compound; space group; method; result
Cs₂AgNpI₆; P3̄m1; r2SCAN+rVV10; "sizes of spin moments (with spin-orbit coupling, Np) 3.69 μB; net spin moment (with spin-orbit coupling) 3.88 μB per formula unit"
NiSbS; Pmn2₁; r2SCAN meta-GGA; "sizes of spin moments (with spin-orbit coupling, Ni) 0.49 μB; net spin moment (with spin-orbit coupling) 0.57 μB per formula unit"
CsMn₂PuCl₈; R3̄; r2SCAN+U; "sizes of spin moments (with spin-orbit coupling, Mn) 4.27 μB; sizes of spin moments (with spin-orbit coupling, Pu) 4.59 μB; net spin moment (with spin-orbit coupling) 14.85 μB per formula unit"
EuAcPd4; F-43m; r2SCAN meta-GGA; "sizes of spin moments (with spin-orbit coupling, Eu) 6.82 μB; net spin moment (with spin-orbit coupling) 7.16 μB per formula unit"
Rb₃La₃USe₈; R3̄m; r2SCAN+rVV10; sizes of spin moments (with spin-orbit coupling, U) 1.86 μB
FeAlIrO₆; P3̄1c; r2SCAN+U; "sizes of spin moments (with spin-orbit coupling, Fe) 3.99 μB; sizes of spin moments (with spin-orbit coupling, Ir) 0.94 μB; net spin moment (with spin-orbit coupling) 2.24 μB per formula unit"
AgCuIrO₄; Imma; r2SCAN meta-GGA; "sizes of spin moments (with spin-orbit coupling, Cu) 0.40 μB; sizes of spin moments (with spin-orbit coupling, O) 0.05 μB"
BaCoIrAs₂; I4̄m2; r2SCAN meta-GGA; sizes of spin moments (with spin-orbit coupling, Co) 1.35 μB
Sr₂IrN₂; I4/mmm; r2SCAN meta-GGA; sizes of spin moments (with spin-orbit coupling, Ir) 0.20 μB
AgIrF6; C2/m; r2SCAN meta-GGA; sizes of spin moments (with spin-orbit coupling, Ir) 0.72 μB
CuTeF₆; P1̄; r2SCAN meta-GGA; sizes of spin moments (with spin-orbit coupling, Cu) 0.74 μB
CoIrPt₂; R3m; r2SCAN meta-GGA; "sizes of spin moments (with spin-orbit coupling, Co) 2.15 μB; sizes of spin moments (with spin-orbit coupling, Ir) 0.34 μB"